First-principles data

Within r2SCAN+rVV10 with HSE06 band edges, N_Se in CuInGeSe4 (space group I-4, no. 82) is found to have a unpaired electrons (charge 0) of 1 and a unpaired electrons (charge -1) of 0.00.
Within r2SCAN+rVV10, K3CuO2F2 (space group Cmcm, no. 63) is found to have a computed least direct gap of 1.68 eV.